Computed values

NaK3Rb2F6 [C2/m, monoclinic]
functional: r2SCAN meta-GGA
electrons per atom (filled shells, Rb 4p): 6.0
band centre from the valence band top (filled shells, Rb 4p): -7.15 eV
electrons per atom (filled shells, K 3p): 6.0
band centre from the valence band top (filled shells, K 3p): -9.85 eV
electrons per atom (filled shells, F 2p): 5.8
band centre from the valence band top (filled shells, F 2p): -0.34 eV